Computed values

Formula  Space group  Theory  Remark  Net moment [μB/formula unit]
Mn₂Co₄Cu₃KO₁₂  No. 150  r2SCAN+U  the magnetic order is undecided  6.00
Al₃La₄O₁₀  No. 139  GGA-PBE  -  0.00